composition, source, bulk modulus [GPa]
"NaAlSi2O6 (jadeite, adiabatic, 298 K)", measured, 143
"Nb (polycrystal, 298 K)", measured, 167
Ir, measured, 363
Er, measured, 41.1
"GeO2 (P42/mnm, rutile, K' assumed 7)", measured, 258
"InN (P63mc, wurtzite)", measured, 125
LaS (fcc monochalcogenide), measured, 83